## Co5 Si3 Y1 in P63/m, No. 176
r²SCAN results
Co–Si nearest-neighbor distance: 2.22 Å
Y–Si nearest-neighbor distance: 2.89 Å

## BeTe in P-3m1
r²SCAN+rVV10 results
Be–Te nearest-neighbor distance: 2.45 Å

## Ge2 Hf2 Ir1 Rh1 in Pmc21, No. 26
r²SCAN results
Rh–Ge nearest-neighbor distance: 2.48 Å
Ir–Ge nearest-neighbor distance: 2.49 Å
Hf–Ge nearest-neighbor distance: 2.79 Å

## Br1 I2 Pb1 Tl1 in Cmcm, No. 63
r²SCAN+rVV10 results
Pb–Br nearest-neighbor distance: 3.01 Å
Pb–I nearest-neighbor distance: 3.22 Å
Tl–Br nearest-neighbor distance: 3.28 Å

## Co1 Cu1 S2 in R-3m, No. 166
r²SCAN results
Cu–S nearest-neighbor distance: 2.14 Å
Co–S nearest-neighbor distance: 2.25 Å

## C2 Ge1 Ti4 in Cmcm, No. 63
r²SCAN results
Ti–C nearest-neighbor distance: 2.11 Å
Ti–Ge nearest-neighbor distance: 2.55 Å

## Zr3Cu4Zn2 in P-3m1
r²SCAN results
Cu–Zn nearest-neighbor distance: 2.48 Å
nearest-neighbour Cu–Cu distance: 2.53 Å
Zr–Cu nearest-neighbor distance: 2.62 Å

## S2 Sc6 Se3 Si1 in C2/m, No. 12
r²SCAN results
Sc–Si nearest-neighbor distance: 2.59 Å
Sc–S nearest-neighbor distance: 2.62 Å
Sc–Se nearest-neighbor distance: 2.76 Å

## C2 Na1 O6 Rh1 in R-3, No. 148
r²SCAN results
C–O nearest-neighbor distance: 1.28 Å
Rh–O nearest-neighbor distance: 2.04 Å
Na–O nearest-neighbor distance: 2.35 Å

## Bi2 Pd15 Sr2 in R-3m, No. 166
r²SCAN results
nearest-neighbour Pd–Pd distance: 2.68 Å
Pd–Bi nearest-neighbor distance: 2.82 Å
Sr–Pd nearest-neighbor distance: 3.23 Å

## C32H22F2N6NiS4 in P-1, No. 2
r²SCAN+rVV10 results
C–H nearest-neighbor distance: 1.08 Å
C–N nearest-neighbor distance: 1.16 Å
C–F nearest-neighbor distance: 1.35 Å
nearest-neighbour C–C distance: 1.38 Å
C–S nearest-neighbor distance: 1.71 Å
Ni–S nearest-neighbor distance: 2.19 Å

## Br6 I2 Tl3 W1 in P-1, No. 2
r²SCAN+U+rVV10 results
W–Br nearest-neighbor distance: 2.53 Å
Tl–I nearest-neighbor distance: 3.05 Å
Tl–Br nearest-neighbor distance: 3.10 Å

## Br1 Mo1 Se1 Te3 in P-1, No. 2
r²SCAN+rVV10 results
Mo–Se nearest-neighbor distance: 2.57 Å
Te–Se nearest-neighbor distance: 2.65 Å
nearest-neighbour Te–Te distance: 2.67 Å
Te–Br nearest-neighbor distance: 2.85 Å

## Cl4 Cs1 K1 Zn1 in P21/m, No. 11
r²SCAN+rVV10 results
Zn–Cl nearest-neighbor distance: 2.23 Å
K–Cl nearest-neighbor distance: 3.12 Å
Cs–Cl nearest-neighbor distance: 3.39 Å

## Yb2AmNbO6 in Pc
r²SCAN results
Nb–O nearest-neighbor distance: 2.00 Å
Yb–O nearest-neighbor distance: 2.24 Å
Am–O nearest-neighbor distance: 2.39 Å

## MnIBr4 in C2/c
r²SCAN+U+rVV10 results
Mn–Br nearest-neighbor distance: 2.57 Å
I–Br nearest-neighbor distance: 2.66 Å

## Ru2 V3 in P4/mmm, No. 123
r²SCAN results
nearest-neighbour V–V distance: 2.55 Å
V–Ru nearest-neighbor distance: 2.58 Å

## Ag3 S4 Ta1 in P-43m, No. 215
r²SCAN+rVV10 results
Ta–S nearest-neighbor distance: 2.33 Å
Ag–S nearest-neighbor distance: 2.53 Å

## Ca5 Ga5 Sn1 in P-6m2, No. 187
r²SCAN results
nearest-neighbour Ga–Ga distance: 2.63 Å
Ca–Ga nearest-neighbor distance: 3.00 Å
Ca–Sn nearest-neighbor distance: 3.18 Å

## Ti3NbN in Pm-3m
r²SCAN results
Ti–N nearest-neighbor distance: 2.08 Å
Ti–Nb nearest-neighbor distance: 2.95 Å

## Nd1 Ru1 Si1 in P4/nmm, No. 129
r²SCAN results
Ru–Si nearest-neighbor distance: 2.42 Å
Nd–Ru nearest-neighbor distance: 3.06 Å

## Na3 Sc2 Sm1 Te6 in C2/m, No. 12
r²SCAN+rVV10 results
Sc–Te nearest-neighbor distance: 2.95 Å
Sm–Te nearest-neighbor distance: 3.10 Å
Na–Te nearest-neighbor distance: 3.11 Å

## Ag3 Pd2 Sr2 in C2/m, No. 12
r²SCAN results
nearest-neighbour Pd–Pd distance: 2.71 Å
Pd–Ag nearest-neighbor distance: 2.74 Å
nearest-neighbour Ag–Ag distance: 2.80 Å
Sr–Pd nearest-neighbor distance: 2.99 Å

## CrFe2Pd8 in C2/m
r²SCAN results
Fe–Pd nearest-neighbor distance: 2.60 Å
Cr–Pd nearest-neighbor distance: 2.67 Å